Calculated properties

1. Ho₂Ni₁₂Ge₇ (P-6, hexagonal): r2SCAN unit cell volume 281.4 Å³, number of atoms in the cell 21, volume per atom 13.40 Å³
2. La₆AsP₃ (Cm, monoclinic): r2SCAN unit cell volume 656.4 Å³, number of formula units Z 2
3. Lu₂SiI₂ (R-3m, rhombohedral): r2SCAN+rVV10 cell volume (hexagonal axes, 15 atoms) 460.7 Å³
4. NaBiTi₂O₆ (Amm2, orthorhombic): r2SCAN volume of the conventional unit cell (40 atoms) 477.6 Å³
5. C15 ZrZn₂ (Fd-3m, cubic): LDA unit-cell volume 371.0 Å³, number of formula units Z 8
6. NaLuAg₈Sb₄ (C2/m, monoclinic): PBE cell volume 614.4 Å³, number of atoms in the cell 28
7. BaSr₃Sn₂O₈ (Cm, monoclinic): rigid-ion Morse (force field) (remark: doubtful) volume of the unit cell 430.5 Å³, number of formula units Z 2
8. W₂Mo₂Si₇Ge (I4mm, tetragonal): HISS+SOC unit cell volume (24 atoms) 319.4 Å³
9. Zr₂VMoGa₂ (P-4m2, tetragonal): HSE06 unit cell volume (6 atoms) 103.8 Å³
10. Ti₂GaAl (Pmmm, orthorhombic): PBEsol unit cell volume 61.71 Å³, number of formula units Z 1
11. PbZnS₂ (P-4m2, tetragonal): r2SCAN cell volume (4 atoms) 105.7 Å³, volume per atom 26.42 Å³
12. Hf₂ZrAgN (P4/mmm, tetragonal): LDA volume of the conventional unit cell (Z = 1) 82.65 Å³, volume per atom 16.53 Å³
13. LaPdGa₆ (P4/mmm, tetragonal): r2SCAN conventional cell volume (8 atoms) 151.9 Å³
14. HfTe₂ (R-3m, rhombohedral): SCAN+rVV10 volume of the unit cell (hexagonal axes, 18 atoms) 558.4 Å³, volume per atom 31.02 Å³
15. Mn₅Ga₂Si (I4/mmm, tetragonal): HSE06 conventional cell volume (16 atoms) 257.1 Å³, volume per atom 16.07 Å³
16. MgCdZn₆O₈ (Imm2, orthorhombic): MACE-MPA-0 (machine-learned potential) volume of the conventional unit cell 432.8 Å³, number of formula units Z 2
17. NaBN₂H₆ (P2₁/c, monoclinic): r2SCAN unit cell volume 356.4 Å³, number of atoms in the cell 40, volume per atom 8.910 Å³
18. ZrMo₂Si₃C₆ (P3m1, trigonal): PET-OMat-S (machine-learned potential) cell volume V 146.1 Å³, number of atoms in the cell 12, volume per atom 12.18 Å³
19. Re₃B (Cmcm, orthorhombic): PET-OMAD-S (machine-learned potential) cell volume V 195.4 Å³, number of formula units Z 4
20. RbKNaReO₄ (I-4, tetragonal): PBEsol conventional cell volume (Z = 2) 283.8 Å³, volume per atom 17.74 Å³
21. Au₇Cu₃ (C2, monoclinic): PET-OMat-S (machine-learned potential) volume of the unit cell (20 atoms) 326.9 Å³
22. Sr₆As₂PAt₃ (C2/m, monoclinic): PET-MAD-S 1.6 (machine-learned potential) unit-cell volume 903.4 Å³, number of atoms in the cell 24, volume per atom 37.64 Å³
23. Nb3B4 (Immm): HSE03 unit cell volume 144.7 Å³, number of atoms in the cell 14
24. CsYBe₂Br₈ (R-3, rhombohedral): r2SCAN+rVV10 unit cell volume (hexagonal axes, Z = 3) 1068 Å³
25. Ta4ReWCr2 (Pmm2): r2SCAN+rVV10 cell volume V (8 atoms) 123.9 Å³
26. zircon-type YPO₄: SevenNet-l3i5 (machine-learned potential) unit cell volume (24 atoms) 295.9 Å³
27. Sc3AgAl3Ge2 (P-62m): r2SCAN conventional cell volume (Z = 1) 161.6 Å³
28. CsRbS (P-62m, hexagonal): r2SCAN+rVV10 unit cell volume 326.0 Å³, number of atoms in the cell 9, volume per atom 36.22 Å³
29. TlSrFe2Cl8 (C2/m): r2SCAN+U+rVV10 unit cell volume (Z = 2) 704.4 Å³
30. C15 CaPd₂: r2SCAN unit cell volume 453.0 Å³, number of formula units Z 8
31. SnPAsO6 (P312): SOGGA cell volume (9 atoms) 104.8 Å³
32. AlB4N5 (R3m): PET-MAD-S 1.6 (machine-learned potential) conventional cell volume (hexagonal axes) 202.8 Å³, number of formula units Z 3